Computed values

Q: What does r2SCAN+rVV10 shifted to the HSE06 gap give for Re2CdHgO8 (C2/m, #12)?
A: The refractive index at 589 nm (at 28° from c) is 2.05, the refractive index at 589 nm (along b) is 2.05 and the refractive index at 589 nm (at 58° from a) is 2.07.

Q: What does r²SCAN give for NiCa2SrBa (P4/mmm, #123)?
A: The permittivity at 633 nm (ε1) is -5.9 and the permittivity at 633 nm (ε2) is 11.

Q: What does HSE give for tetragonal ZnSnP2 (100)/tetragonal AlInAs2 (001) [zincblende (100)], fit 3 (remark: not checked against measurements)?
A: The valence offset (film less substrate) is -0.08 eV and the conduction offset (film less substrate) is 0.23 eV.

Task: estimate the r²SCAN result for Sc3PdAu2In3 (P-62m).
Answer: shear modulus 49.1 GPa, Young's modulus 127 GPa, Poisson ratio 0.30, density 9.09 g/cm³, hydrostatic bulk modulus 102 GPa and universal anisotropy index 0.86

Task: estimate the r2SCAN+rVV10 with HSE06 band edges result for interstitial O in stibioclaudetite (SbAsO3) (P21/c) (in the growth that favours it most).
Answer: formation energy with Fermi level in mid gap 0.99 eV

Task: estimate the r²SCAN result for BaSrCuGeSi2 (Fmmm).
Answer: shear modulus 45.9 GPa, Young's modulus 110 GPa, Poisson ratio 0.20, density 4.72 g/cm³, hydrostatic bulk modulus 59.3 GPa and universal anisotropy index 0.30

Task: estimate the r²SCAN result for PrV2O6(IO3) (Pbcm) (remark: without LO-TO splitting).
Answer: highest zone-center phonon frequency 1024 cm-1

Task: estimate the GGA-PBEsol result for Ni3Sr (R-3m, #166).
Answer: density of states within about 0.4 eV of the Fermi level 1.241 states/eV per atom

Task: estimate the TM result for Cu2ZnGeTe3S (Cm) (+2.4% uniaxial strain along [010]).
Answer: computed band gap 0.00 eV

Task: estimate the r2SCAN+rVV10 result for InBi3S6 (R3m, #160).
Answer: rms displacement along one axis at 298 K (Bi) 0.107 Å, rms displacement along one axis at 298 K (In) 0.123 Å and rms displacement along one axis at 298 K (S) 0.111 Å

Q: What does r2SCAN+U give for PuBiCs2O6 (Fm-3m, #225)?
A: The mean Bader charge (Cs) is 0.85 e, the mean Bader charge (Bi) is 2.01 e, the mean Bader charge (Pu) is 2.72 e and the mean Bader charge (O) is -1.07 e.

Task: estimate the r²SCAN result for VTa3B8 (P6/mmm, #191).
Answer: net magnetic moment 0.00 μB/atom